DFT results

Calculations on Hf0.62La0.38O0.78N0.69 glass with r²SCAN+rVV10 (remark: a learned potential made the glass) yield a material density of 8.23 g/cc. Calculations on orthorhombic Pt3Cu2In3 (#63) with r2SCAN yield a D_calc of 13.15 g/cc, an energy relative to the most stable decomposition products of 25 meV atom⁻¹, an E_coh per atom of 4.44 eV atom⁻¹ and a DOS(E_F) of 0.29 per eV per atom. With r2SCAN, we obtain for tetragonal Sr2Pd4Sn3Sb (#115) a D_calc of 7.64 g/cc. Calculations on tetragonal AgCu2AsTe4 (#121) with r2SCAN yield a D_calc of 6.08 g/cc, an energy relative to the most stable decomposition products of 16 meV atom⁻¹, an E_coh per atom of 2.88 eV atom⁻¹ and a DOS(E_F) of 0.16 per eV per atom. Calculations on orthorhombic Th2Ga4Al3 (#64) with r2SCAN yield a D_calc of 7.59 g/cc, an energy relative to the most stable decomposition products of 28 meV atom⁻¹, an E_coh per atom of 4.25 eV atom⁻¹ and a DOS(E_F) of 0.40 per eV per atom. Calculations on monoclinic Hf2Ta3VC4 (#5) with r2SCAN yield a D_calc of 12.45 g/cc, a mean NN distance of 2.144 Å, a lattice parameter along the a axis of 5.321 Å, a b of 9.816 Å, a c-axis lattice parameter of 5.321 Å and a β angle of the conventional unit cell of 106.6 °. With r2SCAN, we obtain for trigonal ScGaO2 (#164) a D_calc of 4.06 g/cc, an energy relative to the most stable decomposition products of 300 meV atom⁻¹, an E_coh per atom of 5.69 eV atom⁻¹ and a DOS(E_F) of 0.08 per eV per atom. With r2SCAN, we obtain for monoclinic Mg7Ga5 (#12) (remark: elastically unstable) a D_calc of 3.65 g/cc. Calculations on rhombohedral CuAgC (#146) with r2SCAN yield a D_calc of 7.64 g/cc, an energy relative to the most stable decomposition products of 89 meV atom⁻¹, an E_coh per atom of 4.70 eV atom⁻¹ and a DOS(E_F) of 0.19 per eV per atom. With r2SCAN, we obtain for tetragonal ScSi3 (#139) a D_calc of 2.98 g/cc, an energy relative to the most stable decomposition products of 236 meV atom⁻¹, an E_coh per atom of 4.71 eV atom⁻¹ and a DOS(E_F) of 0.40 per eV per atom. Calculations on monoclinic BaSrCa4SeTe5 (#12) (2 + 2 superlattice) with HSE06 yield a D_calc of 4.481 g/cc, a mean NN distance of 3.156 Å, a lattice parameter along the a axis of 7.944 Å, a b of 13.76 Å, a c-axis lattice parameter of 15.18 Å and a β angle of the conventional unit cell of 99.92 °. With r2SCAN, we obtain for monoclinic Li4Sr2YAlSiN6 (#8) a D_calc of 3.93 g/cc, an energy relative to the most stable decomposition products of 90 meV atom⁻¹ and an E_coh per atom of 4.50 eV atom⁻¹. With r2SCAN, we obtain for LiGe3SbTe5 (R3m) a D_calc of 5.80 g/cc, an energy relative to the most stable decomposition products of 48 meV atom⁻¹ and an E_coh per atom of 2.91 eV atom⁻¹. Calculations on tetragonal AgIn3As2S2 (#115) with r²SCAN+rVV10 yield a D_calc of 5.29 g/cc, an energy relative to the most stable decomposition products of 42 meV atom⁻¹ and an E_coh per atom of 3.36 eV atom⁻¹. With r2SCAN, we obtain for monoclinic MgFe2O3 (#12) a D_calc of 5.322 g/cc, a mean NN distance of 2.067 Å, a lattice parameter along the a axis of 5.248 Å, a b of 8.938 Å, a c-axis lattice parameter of 5.136 Å and a β angle of the conventional unit cell of 107.6 °. Calculations on hexagonal MgAuAs (#194) with r2SCAN yield a D_calc of 8.296 g/cc, a mean NN distance of 2.700 Å, a lattice parameter along the a axis of 4.335 Å, a c-axis lattice parameter of 7.285 Å and an average As-site bond length (3 nearest neighbors) of 2.503 Å. Calculations on Ba2TaO5 (Pnma) with r2SCAN yield a D_calc of 6.94 g/cc, an energy relative to the most stable decomposition products of 86 meV atom⁻¹ and an E_coh per atom of 6.25 eV atom⁻¹. Calculations on amorphous Al56B29Ca15 oxide with r²SCAN+rVV10 (remark: a learned potential made the glass) yield a material density of 2.760 g/cc, a Young's modulus (Y) of 89.454 GPa, an average cation coordination of 4.360, an average bond length d_avg of 1.848 Å and a formation energy E_f of -3.057 eV atom⁻¹. With r2SCAN, we obtain for V2Mo (I4/mmm) a D_calc of 7.85 g/cc, an energy relative to the most stable decomposition products of 12 meV atom⁻¹, an E_coh per atom of 5.08 eV atom⁻¹ and a DOS(E_F) of 1.21 per eV per atom. Calculations on tetragonal MnNb6O4 (#123) with r2SCAN yield a D_calc of 7.60 g/cc, an E_coh per atom of 6.40 eV atom⁻¹ and a DOS(E_F) of 0.432 per eV per atom. Calculations on trigonal CaZn2N2 (#164) with r2SCAN yield a D_calc of 5.38 g/cc, an energy relative to the most stable decomposition products of -94 meV atom⁻¹ and an E_coh per atom of 3.46 eV atom⁻¹. With r²SCAN+rVV10, we obtain for tetragonal CdIn2GeAs4 (#121) a D_calc of 5.59 g/cc, an energy relative to the most stable decomposition products of 6 meV atom⁻¹ and an E_coh per atom of 3.11 eV atom⁻¹. With r²SCAN+rVV10, we obtain for In2P2O7 (P21/c) a D_calc of 4.24 g/cc, an energy relative to the most stable decomposition products of 54 meV atom⁻¹ and an E_coh per atom of 5.10 eV atom⁻¹. With PBEsol, we obtain for rhombohedral ScInSe2 (#166) a D_calc of 5.441 g/cc, a mean NN distance of 2.815 Å, a lattice parameter along the a axis of 3.855 Å, a c-axis lattice parameter of 22.60 Å and an average Sc-site bond length (6 nearest neighbors) of 2.702 Å. With r2SCAN, we obtain for cubic ZrVZn4 (#216) a D_calc of 7.30 g/cc, an energy relative to the most stable decomposition products of -12 meV atom⁻¹, an E_coh per atom of 2.97 eV atom⁻¹ and a DOS(E_F) of 0.36 per eV per atom. With r2SCAN, we obtain for orthorhombic SrLaGa3O7 (#35) a D_calc of 5.26 g/cc, an energy relative to the most stable decomposition products of -13 meV atom⁻¹ and an E_coh per atom of 5.53 eV atom⁻¹. Experiment gives SrLaGa3O7 (P-421m) a density of 5.25 g/cm³ (single crystal, 298 K, approximate, pink Er-doped crystal, specific gravity). With r2SCAN, we obtain for triclinic Cu16Zn7MnSn8Se24S8 (#1) a D_calc of 5.39 g/cc, an energy relative to the most stable decomposition products of 18 meV atom⁻¹ and an E_coh per atom of 3.41 eV atom⁻¹. With r²SCAN+rVV10, we obtain for amorphous In91W9 oxide (remark: a learned potential made the glass) a material density of 7.010 g/cc, a Young's modulus (Y) of 105.482 GPa, an average cation coordination of 5.661, an average bond length d_avg of 2.131 Å and a formation energy E_f of -1.848 eV atom⁻¹. With r²SCAN+rVV10, we obtain for triclinic C16H22Fe3N2O20P4 (#2) a D_calc of 2.18 g/cc. With r2SCAN, we obtain for rhombohedral Li5Zn2N3 (#160) a D_calc of 3.47 g/cc, an energy relative to the most stable decomposition products of 18 meV atom⁻¹ and an E_coh per atom of 2.96 eV atom⁻¹. Calculations on monoclinic NiGa3O3 (#12) with r2SCAN yield a D_calc of 6.67 g/cc, an energy relative to the most stable decomposition products of 97 meV atom⁻¹, an E_coh per atom of 4.61 eV atom⁻¹ and a DOS(E_F) of 0.13 per eV per atom. Calculations on tetragonal HfTa3V4 (#123) with r2SCAN yield a D_calc of 11.86 g/cc, a mean NN distance of 2.739 Å, a lattice parameter along the a axis of 4.508 Å, a c-axis lattice parameter of 6.373 Å and an average V-site bond length (8 nearest neighbors) of 2.761 Å.